PdAu₂Al₂ (space group Cmc2₁, orthorhombic) by DFT-r2SCAN => elastic constant (C11) 226 GPa, elastic constant (C12) 104 GPa, elastic constant (C13) 137 GPa, elastic constant (C22) 195 GPa, elastic constant (C23) 95.6 GPa, elastic constant (C33) 159 GPa
ZrTeS (space group P21/m), orbitals: S Te Zr by r2SCAN+rVV10 => theoretical excess of a free layer's least direct gap over its band gap 0.35 eV, depth of a free layer's highest filled level below the vacuum's 5.18 eV, step in the vacuum level across a free layer 0.00 eV, theoretical excess of a free layer's band gap over the crystal's 0.12 eV, net moment of a free layer 0 μB per nm²
Fe₃Pt (space group Fm3̄m, cubic), (331) facet by DFT-r2SCAN => surface energy 2.20 J/m²
CrAsS₃ (space group C2/m, monoclinic) by r2SCAN+rVV10 => net moment 0.60 μB per atom
Ti3WRh2 (space group P4/mmm) by DFT-r2SCAN => absorption of a small sphere in water (400 to 700 nm) 12 μm²/μm³, absorption of a small sphere in water (700 to 1350 nm) 3.5 μm²/μm³
AlCoRhNi (space group Pmmm, orthorhombic) by HISS (remark: doubtful: it relaxed to a cell whose proportions differ from the given one's by over 8%) => lowest optical phonon at the zone centre (negative if imaginary) 156.2 cm⁻¹
HoBe₁₃ (space group Fm3̄c, cubic) by DFT-r2SCAN (remark: metallic, and in good metals electrons carry most of the heat) => bulk over shear modulus 0.86, longitudinal sound speed 9.05 km/s, transverse sound speed 6.10 km/s, mean sound speed 6.66 km/s, Debye temperature 941 K, minimum lattice thermal conductivity 2.7 W/(m K)
MgMoSe₄ (space group C2/c, monoclinic), -1.5% biaxial strain parallel to (010) by DFT-r2SCAN => density of states within about 0.4 eV of the Fermi level 0.381 states/eV per atom
a-Te-S-P (35 at.% S and 15 at.% P, balance Te) by r2SCAN with HSE06's shift (remark: a learned potential made the glass; this method failed a lab check: Tauc gap, between like materials) => theoretical Tauc gap 0.750 eV
KH2PO3Se (space group Cm) by DFT-r2SCAN (remark: doubtful) => hole mass (harmonic mean over directions) 4.690 m_e
MgCd₃SeTe₃ (space group Cm, monoclinic) by PET-OMAD-S+D3(BJ) (machine-learned potential) => shear modulus (Hill average) 11.90 GPa, Young's modulus (Hill average) 32.80 GPa, Poisson's ratio (Hill average) 0.379, longitudinal speed of sound in a polycrystal 3.331 km/s, transverse speed of sound in a polycrystal 1.472 km/s, elastic Debye temperature 157.3 K
Ag₂CdSiSe₂S₂ (space group C2, monoclinic), p-type carriers by r2SCAN + SOC (remark: The undoped crystal's own electrons and holes change the coefficient by 10 μV/K or more up to 10¹⁸ per cm³ at 900 K, and the second set's often at heavier doping and lower temperature too. Those values hang on the gap, and on giving electrons and holes the same relaxation time. r2SCAN usually makes a gap too narrow. HSE06 gives these bands a gap of 1.70 eV) => Seebeck coefficient at 300 K (doping 1e+18 per cm³) 574 μV/K, Seebeck coefficient at 300 K (doping 1e+19 per cm³) 377 μV/K, Seebeck coefficient at 300 K (doping 1e+20 per cm³) 187 μV/K, Seebeck coefficient at 300 K (doping 1e+21 per cm³) 60 μV/K